Calculated properties

Bi2GeO5 (310) (space group Cmc2_1, #36), top layer O, then O, from the bulk band edges by HSE => E_vac − E_VBM 7.3 eV